Computed values

Formula & Space group & Theory & Spin-splitting energy ΔE (VB) [meV] & Spin-splitting parameter α of the valence band [eV Å] & Conduction band spin-splitting energy [meV] & Conduction-band spin-splitting constant α [eV Å] \\
\hline
MgHgSn2As4 & I-4, no. 82 & r2SCAN + spin-orbit coupling & 0.00 & 0.06 & 1 & 0.62 \\
Tl3BS3 & P21/m, no. 11 & r2SCAN + spin-orbit coupling & 0.00 & 0.00 & 0.00 & 0.00 \\
C7H4BrN & P21/c, no. 14 & r2SCAN + spin-orbit coupling & 0.00 & 0.00 & 0.00 & 0.00 \\
K4RhSbCl12 & P4/mmm & r2SCAN + spin-orbit coupling & 0.00 & 0.00 & 0.00 & 0.00 \\
CsBaNbO4 & P21/m, no. 11 & r2SCAN + spin-orbit coupling & 0.00 & 0.00 & 0.00 & 0.00 \\
Li2Sr4Al2Ta2ON8 & P21/c & r2SCAN + spin-orbit coupling & 0.00 & 0.00 & 0.00 & 0.00 \\